First-principles data

interfacial Hf_Si in the graded model of SiO<sub>2</sub> on Si(001) (1.69×10¹⁴ per cm²) was studied in HSE (remark: a nearly equal site gives another shift; energies inside the oxide are probably several eV too high; an idealized interface; this method failed its lab check), where its energy relative to the main interface site (in place of Si, in the interior of Si) equals 3.74 eV, its energy relative to the main interface site (in place of Si, in the interface) equals 0.00 eV and its energy relative to the main interface site (in place of Si, in the interior of SiO2) equals 0.27 eV. P-for-Si substitution at the TiSi<sub>2</sub>(111)/Si(001) interface, TiSi<sub>2</sub> in the C54 phase (1.12×10¹⁴ per cm²) was studied in HSE (remark: an idealized interface; the same calculation in r2SCAN failed its lab check), where its energy relative to the main interface site (in place of Si, in the interior of Si) equals 1.18 eV, its energy relative to the main interface site (in place of Si, in the third atomic layer of Si) equals 0.58 eV, its energy relative to the main interface site (in place of Si, in the second atomic layer of C54-TiSi2) equals 0.00 eV, its energy relative to the main interface site (in place of Si, in the third atomic layer of C54-TiSi2) equals 0.13 eV and its energy relative to the main interface site (in place of Si, in the interior of C54-TiSi2) equals 0.28 eV. Within r²SCAN, interstitial hydrogen at the interface of germanium grown on (110)-oriented silicon (1.59×10¹⁴ per cm²) is found to have an energy relative to the main interface site (as an interstitial, in the interior of Si) of -0.05 eV, an energy relative to the main interface site (as an interstitial, in the interface) of 0.00 eV and an energy relative to the main interface site (as an interstitial, in the interior of Ge) of 0.03 eV. Within HSE, a substitutional Te impurity (As or P site) at the In<sub>0.5</sub>Ga<sub>0.5</sub>As/InP(001) interface (1.43×10¹⁴ per cm²) is found to have an energy relative to the main interface site (in place of P, in the interior of InP) of 0.12 eV, an energy relative to the main interface site (in place of P, in the second atomic layer of InP) of 0.03 eV, an energy relative to the main interface site (in place of As, in the first atomic layer of In0.5Ga0.5As) of 0.00 eV and an energy relative to the main interface site (in place of As, in the interior of In0.5Ga0.5As) of -0.06 eV. N in place of Ge or Si at the interface of NiSi0.5Ge0.5(010) on Si0.5Ge0.5(001) (1.62×10¹⁴ per cm²) was studied in r²SCAN (remark: another sort of site lies lower; a lone dopant may differ; an idealized interface; this method failed its lab check), where its energy relative to the main interface site (in place of Si, in the interface) equals 0.04 eV, its energy relative to the main interface site (in place of Si, in the first atomic layer of NiSi0.5Ge0.5) equals 0.09 eV, its energy relative to the main interface site (in place of Ge, in the second atomic layer of NiSi0.5Ge0.5) equals 0.79 eV, its energy relative to the main interface site (in place of Ni, in the interior of NiSi0.5Ge0.5) equals 0.31 eV and its energy relative to the main interface site (in place of Ge, in the interior of NiSi0.5Ge0.5) equals 2.57 eV. Within r²SCAN, Ge-doped NiSi(212)/Si(001) interface (Ge on Si site) (1.69×10¹⁴ per cm²) (remark: the contact is strongly strained; an idealized interface; this method failed its lab check) is found to have an energy relative to the main interface site (in place of Si, in the interior of Si) of 0.05 eV, an energy relative to the main interface site (in place of Si, in the seventh atomic layer of Si) of 0.04 eV, an energy relative to the main interface site (in place of Si, in the third atomic layer of Si) of 0.00 eV, an energy relative to the main interface site (in place of Si, in the second atomic layer of Si) of 0.01 eV, an energy relative to the main interface site (in place of Si, in the first atomic layer of Si) of 0.06 eV and an energy relative to the main interface site (in place of Si, in the interior of NiSi) of 0.46 eV. a substitutional Ga impurity (Ge or Si site) at the SiO<sub>2</sub>/Si<sub>0.75</sub>Ge<sub>0.25</sub>(001) interface (1.66×10¹⁴ per cm²) was studied in r²SCAN (remark: a nearly equal site gives another shift; energies inside the insulator are largely the cost of charging the slab; an idealized interface; this method failed its lab check), where its energy relative to the main interface site (in place of Si, in the first atomic layer of Si0.75Ge0.25) equals 1.03 eV, its energy relative to the main interface site (in place of Si, in the interior of SiO2) equals 4.59 eV and its energy relative to the main interface site (as an interstitial, in the interior of SiO2) equals 1.95 eV. Within r²SCAN, the Si/Si<sub>0.75</sub>Ge<sub>0.25</sub>(001) heterojunction with Li incorporated interstitially at the interface (1.66×10¹⁴ per cm²) (remark: the alloy is an ordered stand-in) is found to have an energy relative to the main interface site (as an interstitial, in the interior of Si0.75Ge0.25) of 0.00 eV, an energy relative to the main interface site (as an interstitial, in the interface) of 0.00 eV and an energy relative to the main interface site (as an interstitial, in the interior of Si) of 0.05 eV. Si in place of Al or In at the interface of In0.5Al0.5As on InP(001) (1.43×10¹⁴ per cm²) was studied in r²SCAN, where its energy relative to the main interface site (in place of In, in the interior of InP) equals 0.06 eV, its energy relative to the main interface site (in place of In, in the seventh atomic layer of InP) equals 0.05 eV, its energy relative to the main interface site (in place of In, in the third atomic layer of InP) equals 0.00 eV, its energy relative to the main interface site (in place of In, in the first atomic layer of InP) equals 0.10 eV, its energy relative to the main interface site (in place of Al, in the interior of In0.5Al0.5As) equals 0.34 eV and its energy relative to the main interface site (in place of In, in the interior of In0.5Al0.5As) equals 0.27 eV. H as an interstitial at the interface of Pt(001) on GaN(0001) (1.42×10¹⁴ per cm²) was studied in r²SCAN (remark: a lone dopant may differ; an idealized interface; this method failed its lab check on Si and Ge), where its energy relative to the main interface site (as an interstitial, in the interior of GaN) equals 2.45 eV, its energy relative to the main interface site (as an interstitial, in the interface) equals 0.00 eV and its energy relative to the main interface site (as an interstitial, in the interior of Pt) equals 0.80 eV. P in place of Ge or Si at the interface of PtSi(110) on Si0.5Ge0.5(111) (1.25×10¹⁴ per cm²) was studied in HSE (remark: a lone dopant may differ; an idealized interface; the same calculation in r2SCAN failed its lab check), where its energy relative to the main interface site (in place of Ge, in the interior of Si0.5Ge0.5) equals 1.24 eV, its energy relative to the main interface site (in place of Ge, in the third atomic layer of Si0.5Ge0.5) equals 0.47 eV, its energy relative to the main interface site (in place of Si, in the first atomic layer of PtSi) equals 0.00 eV and its energy relative to the main interface site (in place of Si, in the interior of PtSi) equals 1.99 eV.